Calculated properties

stannite Cu2CdGeSe4 (I-42m), Cd on Cu's site; r2SCAN with HSE06 band edges (remark: further charges may be stable); donor level (+/0) above E_v 0.84 eV; donor level (+/0) below E_c 0.01 eV
h-gallium monotelluride, uniaxial strain ε = +2.4% along [1-100]; LDA; near-Fermi-level density of states (DOS, window half-width ≈ 0.2 eV) 0.021 states/eV per atom; energy difference ΔE with respect to the unstrained lattice 3.559 meV/atom; uniaxial stress (tension positive) 1.612 GPa
Hf2NbIn (No. 123), (100) surface plane, terminated by 2 Hf, with NbIn beneath; r²SCAN; work function Φ 3.50 eV
HgGeSe (No. 11), (110) surface plane; r2SCAN+rVV10; work function Φ 4.08 eV
Cu2ZnSnS2Te2 (No. 42), at 4 GPa; PET-OMat-S (machine-learned potential); softest optical mode frequency at q = 0 (negative if unstable) 45.02 cm^-1
β-sodium monouranate (No. 61); r²SCAN; bulk modulus B_0 59 GPa
Sc2MgRu (P4/mmm); r²SCAN; ε″ (interband, 3 eV) 12; ε″ (interband, 5 eV) 7.8
GaAl2Te3 (No. 12), 300 K; r2SCAN+rVV10; lattice thermal conductivity (k_L) 5.7 W/m·K; isotope-pure lattice thermal conductivity (LTC) 5.9 W/m·K; lattice contribution to the thermal conductivity with 100 nm grains 3.2 W/m·K; lattice contribution to the thermal diffusivity 4.6 mm²/s; constant-volume volumetric heat capacity ρc_v 1.24 MJ/(m³ K); heat-capacity-weighted anharmonic phonon linewidth as a percentage of frequency 0.79
thallous dihydrogen phosphate (No. 14), (100) surface plane, terminated by half a layer of H, with O beneath, from the bulk band edges; r²SCAN; surface electron affinity (EA) 2.63 eV
GaBr2I (No. 194), -1% biaxial strain parallel to (11-20); r²SCAN; lattice parameter a 4.676 Å; c lattice constant 17.07 Å; theoretical density 3.599 g cm⁻³; nearest-neighbor distance averaged over all atoms 2.824 Å; minimum distance from Ga to its nearest neighbors 3.126 Å; d_max from Ga to its first coordination shell 3.134 Å
Mo2O3(OH) (No. 1); r2SCAN+U; shear modulus of elasticity 76 GPa; Young modulus 197 GPa
TiIrZn2 (No. 11); r²SCAN; electronic density of states N(E_F) with SO coupling 0.38 per eV per atom; cohesion energy calculated with SO coupling 3.99 eV atom⁻¹
LaTa4N6 (No. 63); r²SCAN; mean Bader effective charge Q_B of La 1.88 e; mean Bader effective charge Q_B of Ta 2.15 e; mean Bader effective charge Q_B of N -1.75 e
NbVB2 (No. 38); r²SCAN; enthalpy of formation -0.83 eV atom⁻¹
Ba2RhPdIn6 (No. 71); r²SCAN; enthalpy of formation -0.51 eV atom⁻¹
HgN2F2 (C2/m); r2SCAN+rVV10; electron effective mass 0.95 mₑ
iron(IV) fluoride (No. 65), [100] axis strained by +1.5%, remaining dimensions unchanged; HSE (remark: not the ground state); largest on-site spin moment 3.333 Bohr magnetons
MgNi2Sb (Fm-3m); r²SCAN; lattice parameter a 6.111 Å; theoretical density 7.669 g cm⁻³; nearest-neighbor distance averaged over all atoms 2.646 Å [experiment: a = 6.06 Å (Cu2AlMn type (L21))]
L12 trinickel aluminide; r2SCAN0; bulk modulus B_0 192 GPa [experiment: bulk modulus 173.9 GPa (L1_2)]
MgCd2Se3 (No. 44), (010) surface plane, CdSe-terminated, with MgSe beneath, from the bulk band edges; HSE; valence band maximum below the vacuum level 6.64 eV
ThPd2Si2 (No. 139); r²SCAN; bulk modulus B_0 155 GPa
VFe2B4 (No. 71); r²SCAN; cell volume per atom 8.0 Å³/atom
La4Bi2S9 (No. 62), Bi antisite on the S site, Wyckoff 4c, x = 0.44, y = 0.25, z = 0.21, in the chemical potential limit that most favors the defect; r2SCAN+rVV10 with HSE06 band edges (remark: further charges may be stable); defect formation enthalpy with the Fermi energy at midgap 1.84 eV
Mg2MoNi9 (No. 160); r2SCAN + SOC; MAE per unit volume -0.024 MJ/m³; magnetic anisotropy energy (MAE) -0.0021 meV per magnetic atom; spin magnetisation 0.13 T
SrS4O13 (No. 15); r²SCAN; B/G ratio 2.06; longitudinal wave velocity 3.92 km/s; speed of sound (transverse waves) 2.13 km/s; average acoustic velocity 2.37 km/s; characteristic Debye temperature Θ 297 K; glass limit of κ_lat 0.80 W/m·K
Mg7FeSi4O16 (No. 2), 600 K; r2SCAN+U; lattice thermal conductivity (k_L) 4.2 W/m·K; isotope-pure lattice thermal conductivity (LTC) 4.3 W/m·K; lattice contribution to the thermal conductivity with 100 nm grains 3.6 W/m·K; lattice contribution to the thermal diffusivity 1.2 mm²/s; constant-volume volumetric heat capacity ρc_v 3.53 MJ/(m³ K); heat-capacity-weighted anharmonic phonon linewidth as a percentage of frequency 3.1
PbSi6C3Ge4 (R3m); PET-MAD-S 1.6 (machine-learned potential); enthalpy of formation 0.40 eV atom⁻¹
CaAuLi3 (No. 107); SOGGA; cell volume per atom 21.9 Å³/atom
In3SbTe6 (No. 6); r2SCAN+D3(BJ); enthalpy of formation -0.32 eV atom⁻¹
olivine nickel(III) phosphate; r2SCAN+U; C11 151 GPa; C12 13.9 GPa; C13 34.1 GPa; C22 171 GPa; C23 15.9 GPa; C33 150 GPa
K2CrOCl5 (No. 8); revM11; theoretical band-gap energy 7.73 eV
La2Ag2Ti3O10 (I4/mmm), holes; r2SCAN + SOC; Seebeck coefficient (1e+18 cm⁻³ doping, 600 K) 871 uV/K; Seebeck coefficient (1e+19 cm⁻³ doping, 600 K) 673 uV/K; Seebeck coefficient (1e+20 cm⁻³ doping, 600 K) 474 uV/K; Seebeck coefficient (1e+21 cm⁻³ doping, 600 K) 275 uV/K